Simulation summary

Compound; Symmetry; Theory; Result
antifluorite Na2S; Fm-3m, No. 225; vdW-DF-C09; "cell volume V 279.7 Å³; number of formula units Z 4"
Sr4CdCuP2As2; Pm; DFT-PBEsol; "cell volume V (10 atoms) 272.7 Å³; volume per atom 27.27 Å³"